Simulation summary

formula & symmetry & theory & result \\
\hline
GaInTe2 & R3m & PBE+D3(BJ) & unit cell volume (hexagonal axes) 387.4 Å³; number of formula units Z 3; volume per atom 32.28 Å³ \\
BiBaLi & P63/mmc & r2SCAN meta-GGA & unit cell volume (6 atoms) 201.0 Å³ \\
C10H12Br8MnN6 & P-1 & r²SCAN+rVV10 & unit cell volume 1107 Å³; number of formula units Z 2 \\
SnAuAg & R-3m & PET-MAD-S 1.6 (machine-learned potential) & unit cell volume (hexagonal axes, 18 atoms) 390.9 Å³ \\
ZrHfN2 & P4/mmm & DFT (PBEsol) & unit cell volume 46.31 Å³; number of formula units Z 1 \\
monoclinic cobalt monogermanide & - & MACE-MPA-0 (machine-learned potential) & unit cell volume (Z = 8) 211.6 Å³ \\
rock salt titanium carbide & Fm-3m & r²SCAN-L & unit cell volume (Z = 4) 81.04 Å³ \\
InHfRu2 & Fm-3m & r2SCAN meta-GGA & unit cell volume (16 atoms) 264.3 Å³ \\
ZrSe & P63mc & DFT (PBEsol) & unit cell volume (Z = 2) 91.95 Å³ \\
PdPt2Ca4 & R-3m & vdW-DF-C09 & unit cell volume (hexagonal axes) 479.6 Å³; number of atoms in the cell 21 \\
Sn6PtSr2 & Amm2 & r2SCAN meta-GGA & unit cell volume (Z = 2) 521.5 Å³ \\
SnAgYTe3 & P21/m & r²SCAN+rVV10 & unit cell volume 359.8 Å³; number of atoms in the cell 12 \\